Computed values

compound & symmetry & system & method & remark & result \\
\hline
orthorhombic CrLaSe$_3$ & Pnma & (001)-oriented surface, top layer Se, then La, from the bulk band edges & HSE & - & surface electron affinity 4.07 eV \\
SrLa2Te4 & Imma & - & r2SCAN+rVV10 & - & mean electron mass 0.46 m_e \\
Nb5PdPt4 & P4/mmm & - & r²SCAN & - & states at the Fermi level per eV per atom of its element (Nb 4d) 0.77; states at the Fermi level per eV per atom of its element (Pd 4d) 0.28; states at the Fermi level per eV per atom of its element (Pt 5d) 0.34 \\
NbMn4P2 & P42/mnm & (001) surface, 5.4 Å film & HISS & doubtful: it includes the strain energy of another functional's geometry & surface energy 2.78 J/m2 \\